| Crystal | Space group | lab value | Method | Result |
|---|---|---|---|---|
| Cl2 F2 Hf1 | P2/c | - | r2SCAN | electronic dielectric constant 2.58 |
| ZrCl3 | C2/m | - | r2SCAN | electronic dielectric constant 4.38 |
| barium lanthanum oxide BaLa$_{2}$O$_{4}$ | Pnma | - | HSE06 | electronic dielectric constant 3.96; lowest optical phonon frequency 38 1/cm; highest vibrational frequency 558 1/cm |
| alpha-lithium amide | - | - | r2SCAN | electronic dielectric constant 2.60; lowest optical phonon frequency at Γ 119 1/cm; highest zone-centre vibrational frequency including the LO shift 3507 1/cm |
| calcium metaborate (CaB$_{2}$O$_{4}$) | C2 | - | r2SCAN | electronic dielectric constant 2.76 |
| zinc cyanamide (ZnCN$_{2}$) | R3m | - | HSE06 | electronic dielectric constant 3.30; lowest optical phonon frequency at Γ 114 1/cm; highest zone-centre vibrational frequency including the LO shift 2398 1/cm |
| Li2HgSCl2 | Cmc21 | - | r2SCAN | electronic dielectric constant 3.34 |
| sodium gold telluride NaAu$_{3}$Te$_{2}$ | R$\bar{3}$m | - | r2SCAN | electronic dielectric constant 6.43; lowest optical phonon frequency at Γ 23 1/cm; highest zone-centre vibrational frequency including the LO shift 211 1/cm |
| potassium tin arsenide KSnAs | P6$_{3}$mc | - | r2SCAN | electronic dielectric constant 8.75 |
| ZnSnF6 | Fm-3m | - | PBEsol | electronic dielectric constant 2.23; lowest optical phonon frequency at Γ -56 1/cm; highest zone-centre vibrational frequency including the LO shift 634 1/cm |
| scheelite-type lutetium orthovanadate | I4$_{1}$/a | - | PBEsol | electronic dielectric constant 5.34; lowest optical phonon frequency at Γ 111 1/cm; highest zone-centre vibrational frequency including the LO shift 897 1/cm; negative-permittivity bandwidth in the 770–1250 cm⁻¹ range 85 1/cm |
| As1 Te2 Tl1 | R$\bar{3}$m | - | r2SCAN | electronic dielectric constant 31.44; lowest optical phonon frequency at Γ 22 1/cm |
| titanium oxydifluoride (TiOF$_{2}$) | Pm | - | HSE06 | electronic dielectric constant 2.98; lowest optical phonon frequency at Γ 106 1/cm; highest zone-centre vibrational frequency including the LO shift 1076 1/cm; maximum principal-axis Born charge Z* for Ti 7.49 e; largest principal refractive index 1.91 |
| hexagonal lanthanum(III) hydroxide | - | - | HSE06 | electronic dielectric constant 2.99; lowest optical phonon frequency at Γ 110 1/cm; highest zone-centre vibrational frequency including the LO shift 3870 1/cm |
| barium tungsten oxide Ba$_{3}$W$_{2}$O$_{9}$ | R$\bar{3}$m | - | r2SCAN | electronic dielectric constant 4.49; lowest optical phonon frequency at Γ -73 1/cm; highest zone-centre vibrational frequency including the LO shift 882 1/cm |
| LuSeF | Pmmn | - | r2SCAN | electronic dielectric constant 4.30 |
| sodium bismuth tin telluride NaBiSn$_{2}$Te$_{4}$ | C2/m | - | r2SCAN | electronic dielectric constant 26.87 |
| lead yttrium copper sulfide PbYCuS$_{3}$ | Cmcm | - | r2SCAN | electronic dielectric constant 8.72 |
| cubic perovskite sodium magnesium fluoride | - | - | HSE06 | electronic dielectric constant 1.83; lowest optical phonon frequency at Γ -58 1/cm; highest zone-centre vibrational frequency including the LO shift 627 1/cm |
| potassium zinc antimonide KZnSb | P6$_{3}$/mmc | - | r2SCAN | electronic dielectric constant 9.38 |
| Nd2 O5 Se2 Ti2 | Cmmm | - | r2SCAN | electronic dielectric constant 5.79; lowest optical phonon frequency 30 1/cm; highest zone-centre vibrational frequency including the LO shift 1020 1/cm; largest principal refractive index 2.49; maximum principal-axis Born charge Z* for Ti 6.38 e |
| columbite titania | - | TiO2 (rutile, P42/mnm): electronic permittivity 7.37 (weighted mean over directions) | r2SCAN | electronic dielectric constant 6.69; lowest optical phonon frequency at Γ 147 1/cm; highest zone-centre vibrational frequency including the LO shift 850 1/cm |
| Ra2SrF6 | P-3m1 | - | HSE06 | electronic dielectric constant 2.20; lowest optical phonon frequency 46 1/cm; highest vibrational frequency 355 1/cm |
| V2O5 | C2 | V2O5 (Pmmn): electronic permittivity 4 | r2SCAN | electronic dielectric constant 6.87; lowest optical phonon frequency -149 1/cm; highest zone-centre vibrational frequency including the LO shift 1053 1/cm; largest principal refractive index 2.64; maximum principal-axis Born charge Z* for V 9.70 e |
| Br2 Cl2 Hf1 | P2/c | - | r2SCAN | electronic dielectric constant 3.42 |
| N3 P1 Ti1 | Amm2 | - | r2SCAN | electronic dielectric constant 6.73; lowest optical phonon frequency at Γ 78 1/cm; highest zone-centre vibrational frequency including the LO shift 1174 1/cm |
| beryllium titanate (BeTiO$_{3}$) | R$\bar{3}$c | - | HSE06 | electronic dielectric constant 5.05; lowest optical phonon frequency at Γ -94 1/cm; highest zone-centre vibrational frequency including the LO shift 1069 1/cm |
| thallium(III) iodate (Tl(IO$_{3}$)$_{3}$) | R$\bar{3}$ | - | r2SCAN | electronic dielectric constant 4.34 |
| sodium gold telluride NaAuTe | Cmcm | - | r2SCAN | electronic dielectric constant 6.30; lowest optical phonon frequency at Γ -21 1/cm; highest zone-centre vibrational frequency including the LO shift 194 1/cm |
| barium calcium hafnium oxide BaCaHf$_{2}$O$_{6}$ | P4$_{2}$mc | - | PBEsol | electronic dielectric constant 4.63; lowest optical phonon frequency at Γ 61 1/cm; highest zone-centre vibrational frequency including the LO shift 782 1/cm; mean infrared-active phonon frequency 137 1/cm |
| cesium niobium tungsten oxide CsNbWO$_{6}$ | Imma | - | HSE06 | electronic dielectric constant 4.75; lowest optical phonon frequency at Γ -194 1/cm; highest zone-centre vibrational frequency including the LO shift 971 1/cm |
| K4Pt3 | R-3m | - | r2SCAN | electronic dielectric constant 7.47 |